[r²SCAN+rVV10] Cd5Te4Cl2 in R3m: net spin moment = 0.0 μB per atom
[GLLB-SC] ZB InP, +0.75% (001) biaxial strain: average electron effective mass = 0.08 m_e [experiment: unstrained InP (F-43m): electron mass = 0.077 m_e (conductivity)]
[a learned potential, which relaxed it where DFT didn't] CrBa4Se5 in Pmmn, no. 59: MLIP-relaxed volume = 32.25 Å^3/atom, E_form (relaxed and evaluated with an ML potential) = -2.005 eV per atom, energy above hull after MLIP-only relaxation = 32 meV per atom
[rev-vdW-DF2] B2 AlRh in Pm-3m, no. 221, under 1.5 GPa: D(E) averaged from about 0.2 eV below to about 0.2 eV above EF = 0.260 states/eV per atom, Fermi-surface average of vF = 5.527 10⁵ m/s
[PBE] TiSiC2 in P6_3mc, no. 186, +0.8% (11-20) biaxial strain: frequency of the lowest Γ-point optical mode (negative values denote imaginary frequencies) = 80.47 cm^-1
[r2SCAN] Co6WNb in P-6m2, no. 187: frequency of the lowest Γ-point optical mode (negative values denote imaginary frequencies) = 121.6 cm^-1
[r2SCAN] ScRbO2 in P6_3/mmc, no. 194: density = 4.61 g/cm3, formation energy ΔEcp relative to the most competing phases = -27 meV per atom, cohesive energy Ec = 5.55 eV per atom
[rVV10] CdCl2 in R-3m, no. 166, isolated sheet, 2L: cleavage energy Ecl = 0.3 J m-2
[PBEsol] MoZr3N4 in P-6m2, no. 187: volume per atom = 11 Å^3/atom
[PBEsol] Ti2ON in R-3m, no. 166: logarithmic average phonon frequency ω_log = 31.8 meV, London penetration depth λL in the clean limit = 39 nm, coherence length ξ of the defect-free superconductor = 162 nm, relative spread of the superconducting gap Δk across the Fermi surface = 39 %, product λ⟨ω²⟩ of EPC constant and mean square phonon frequency = 726 meV²
[optB86b-vdW] Pb4TeSe3 in Pm-3m, no. 221: frequency of the lowest Γ-point optical mode (negative values denote imaginary frequencies) = 14.09 cm^-1
[PET-OMat-S (machine-learned potential)] cubic BN, ε_biax = +2% in the (111) plane, all other strains zero: strain energy = 14.23 meV per atom, mean biaxial stress (tension positive) = 18.47 GPa